{"formula": "Ba2PdPtIn4", "sg": "Amm2", "xc": "PBEsol + SOC", "relative increase in electrical resistivity with temperature at 300 K [% per K]": 0.34, "ρ(77 K) [uOhm cm]": 6.3, "lowest 8 nm nanowire resistivity among the three axes at 300 K [uOhm cm]": 50, "electronic mean free path λ at T = 300 K weighted by contribution to the current [nm]": 8.0, "transport relaxation time τ_tr (Drude model, 300 K) [fs]": 12, "κ_el at 300 K from the Wiedemann–Franz relation [W m-1 K-1]": 25}
{"formula": "CuAl", "sg": "Pnma", "xc": "DFT-r2SCAN", "relative increase in electrical resistivity with temperature at 300 K [% per K]": 0.37, "ρ(77 K) [uOhm cm]": 0.94, "lowest 8 nm nanowire resistivity among the three axes at 300 K [uOhm cm]": 15, "electronic mean free path λ at T = 300 K weighted by contribution to the current [nm]": 21, "transport relaxation time τ_tr (Drude model, 300 K) [fs]": 16, "κ_el at 300 K from the Wiedemann–Franz relation [W m-1 K-1]": 120}
{"formula": "As2 La6 P3 Se1", "sg": "C2/m", "xc": "DFT-r2SCAN", "relative increase in electrical resistivity with temperature at 300 K [% per K]": 0.37, "ρ(77 K) [uOhm cm]": 4.0, "lowest 8 nm nanowire resistivity among the three axes at 300 K [uOhm cm]": 69, "electronic mean free path λ at T = 300 K weighted by contribution to the current [nm]": 14, "transport relaxation time τ_tr (Drude model, 300 K) [fs]": 22, "κ_el at 300 K from the Wiedemann–Franz relation [W m-1 K-1]": 26}
{"formula": "Bi1 Pd1", "sg": "P6_3/mmc", "xc": "PBEsol + SOC", "relative increase in electrical resistivity with temperature at 300 K [% per K]": 0.34, "ρ(77 K) [uOhm cm]": 3.1, "lowest 8 nm nanowire resistivity among the three axes at 300 K [uOhm cm]": 27, "electronic mean free path λ at T = 300 K weighted by contribution to the current [nm]": 8.8, "transport relaxation time τ_tr (Drude model, 300 K) [fs]": 9.3, "κ_el at 300 K from the Wiedemann–Franz relation [W m-1 K-1]": 50}
{"formula": "Sc1 Sn2", "sg": "I4_1/amd", "xc": "PBEsol + SOC", "relative increase in electrical resistivity with temperature at 300 K [% per K]": 0.35, "ρ(77 K) [uOhm cm]": 5.1, "lowest 8 nm nanowire resistivity among the three axes at 300 K [uOhm cm]": 38, "electronic mean free path λ at T = 300 K weighted by contribution to the current [nm]": 6.7, "transport relaxation time τ_tr (Drude model, 300 K) [fs]": 9.9, "κ_el at 300 K from the Wiedemann–Franz relation [W m-1 K-1]": 25}
{"formula": "Pd3 Rh1 Zr8", "sg": "P4/mmm", "xc": "DFT-r2SCAN", "relative increase in electrical resistivity with temperature at 300 K [% per K]": 0.35, "ρ(77 K) [uOhm cm]": 6.2, "lowest 8 nm nanowire resistivity among the three axes at 300 K [uOhm cm]": 40, "electronic mean free path λ at T = 300 K weighted by contribution to the current [nm]": 5.3, "transport relaxation time τ_tr (Drude model, 300 K) [fs]": 9.4, "κ_el at 300 K from the Wiedemann–Franz relation [W m-1 K-1]": 22}
{"formula": "Mo1 P1 Zr1", "sg": "P-62m", "xc": "DFT-r2SCAN", "relative increase in electrical resistivity with temperature at 300 K [% per K]": 0.39, "ρ(77 K) [uOhm cm]": 5.6, "lowest 8 nm nanowire resistivity among the three axes at 300 K [uOhm cm]": 51, "electronic mean free path λ at T = 300 K weighted by contribution to the current [nm]": 6.0, "transport relaxation time τ_tr (Drude model, 300 K) [fs]": 16, "κ_el at 300 K from the Wiedemann–Franz relation [W m-1 K-1]": 14}
{"formula": "Al2 Pd1 Pt3 Y2", "sg": "P3m1", "xc": "PBEsol + SOC", "relative increase in electrical resistivity with temperature at 300 K [% per K]": 0.36, "ρ(77 K) [uOhm cm]": 3.8, "lowest 8 nm nanowire resistivity among the three axes at 300 K [uOhm cm]": 32, "electronic mean free path λ at T = 300 K weighted by contribution to the current [nm]": 7.7, "transport relaxation time τ_tr (Drude model, 300 K) [fs]": 12, "κ_el at 300 K from the Wiedemann–Franz relation [W m-1 K-1]": 33}